First-principles data

cubic MgPd2Cu in #225; phonons alone in r²SCAN, at 300 K; mean free path of electrons at 300 K: 48.0 nm
LiMgRuGa in F-43m; phonons alone in PBEsol, at 300 K; mean free path of electrons at 300 K: 11.4 nm
ScO in Fm-3m; phonons alone in PBEsol, at 300 K; mean free path of electrons at 300 K: 2.9 nm
tetragonal ZrCuGe in #139; phonons alone in PBEsol, at 300 K; mean free path of electrons at 300 K: 14.4 nm
cubic ScIrBi in #216; phonons alone in PBEsol, at 300 K; mean free path of electrons at 300 K: 4.4 nm
Pd2Hg in Pnma; phonons alone in PBEsol, at 300 K; mean free path of electrons at 300 K: 37.5 nm
rhombohedral Li2RhF in #166; phonons alone in PBEsol, at 300 K; mean free path of electrons at 300 K: 9.9 nm
tetragonal Sr2Pd4P3 in #119; phonons alone in r²SCAN, at 300 K; mean free path of electrons at 300 K: 5.8 nm
tetragonal MgPd2Be in #123; phonons alone in PBEsol, at 300 K; mean free path of electrons at 300 K: 25.7 nm
CsCl-type TbTl; phonons alone in PBEsol, at 300 K; mean free path of electrons at 300 K: 7.5 nm
orthorhombic BaPtAs2 in #63; phonons alone in PBEsol, at 300 K; mean free path of electrons at 300 K: 6.9 nm
tetragonal YTe2 in #129; phonons alone in PBEsol, at 300 K; mean free path of electrons at 300 K: 11.1 nm
hexagonal BaAuSi in #194; phonons alone in PBEsol, at 300 K; mean free path of electrons at 300 K: 4.1 nm
ScCo2Si2 in I4/mmm; phonons alone in PBEsol, at 300 K; mean free path of electrons at 300 K: 9.1 nm
hexagonal Ni2BiTe in #187; phonons alone in PBEsol, at 300 K; mean free path of electrons at 300 K: 6.9 nm
tetragonal HfCu2Si2 in #139; phonons alone in PBEsol, at 300 K; mean free path of electrons at 300 K: 12.3 nm